Simulation summary

Within DFT-r2SCAN, tetragonal Fe4Zn5 (I4/mmm) is found to have a spectral width of the indefinite-permittivity range of 0.00 eV and a mean imaginary dielectric constant ε₂ due to interband transitions at wavelengths of 800 to 2500 nm of 27.